Simulation summary

1. wurtzite MgSe (P63mc): r2SCAN+rVV10 vibrational entropy at 50 K 8.2 J/(mol K), vibrational entropy at 100 K 22.4 J/(mol K), vibrational entropy at 200 K 47.0 J/(mol K), vibrational entropy at 298 K 64.4 J/(mol K), vibrational entropy at 600 K 97.8 J/(mol K), vibrational entropy at 1000 K 122.8 J/(mol K) [experiment: MgSe (rock salt, Fm-3m): standard entropy 62.76 J/(mol K) (298 K)]
2. GdGeRu (No. 62): r2SCAN formation energy relative to the convex hull 18 meV atom⁻¹, cohesive energy E_c 5.44 eV atom⁻¹, N(E_F) 0.60 per eV per atom, band value of the electronic specific heat coefficient 4.23 mJ/(mol K²), mass density 9.67 g/cm³